PET-OMat-S (machine-learned potential) gives rhombohedral B₅P₃AsSb in No. 160 a unit cell volume (hexagonal axes, Z = 3) of 404.7 Å³.
r²SCAN gives tetragonal TiPd₅Si₄ in No. 123 a cell volume of 143.2 Å³ and a number of atoms in the cell of 10.